Computed values

CaY₄Zn₅ in P4/mmm, tetragonal by DFT (r2SCAN) → cell volume 229.7 Å³, number of formula units Z 1, volume per atom 22.97 Å³
TiCO₃ in P1̄, triclinic by r2SCAN+U+rVV10 → cell volume 897.6 Å³, number of formula units Z 16
MgSn2Sb2 in Cmc21 by DFT (PBEsol) → cell volume 549.3 Å³, number of formula units Z 4
Lu6Pd16In7 in Fm-3m by DFT (r2SCAN) → cell volume (116 atoms) 2184 Å³
Ba₂VO₃H in Immm, orthorhombic by PET-OMat-S (machine-learned potential) → cell volume (14 atoms) 219.3 Å³
Y2Zr3O9 in P-1 by DFT (r2SCAN) → cell volume (Z = 2) 350.3 Å³, volume per atom 12.51 Å³
WMoO₆ in Imma, orthorhombic by PET-MAD-S 1.6 (machine-learned potential) → cell volume 450.5 Å³, number of formula units Z 4, volume per atom 14.08 Å³
Mg2SnSiAs4 in I-4 by r2SCAN+D3(BJ)-ATM → cell volume 402.5 Å³, number of formula units Z 2
GaAs in P6₃/mmc, hexagonal by GFN1-xTB (tight binding) → cell volume (Z = 2) 79.25 Å³, volume per atom 19.81 Å³
Tm₅Ni₂Bi in I4/mcm, tetragonal by DFT (PBE) → cell volume (32 atoms) 769.3 Å³
PrMg₂P₂ in P3̄m1, trigonal by DFT (r2SCAN) → cell volume 108.9 Å³, number of formula units Z 1
RuCoNi₂ in C2/m, monoclinic by DFT (LDA) → cell volume (8 atoms) 86.31 Å³, volume per atom 10.79 Å³
Ca(OH)Cl in P6₃mc, hexagonal by r2SCAN+rVV10 → cell volume (Z = 2) 124.7 Å³
LiDyPb2 in P4/mmm by DFT (PBEsol) → cell volume 97.96 Å³, number of formula units Z 1
GeS in P2₁/m, monoclinic by vdW-DF3-opt2 → cell volume (Z = 2) 95.64 Å³
LaOsPO in P4/nmm, tetragonal by DFT (r2SCAN) → cell volume (Z = 2) 139.8 Å³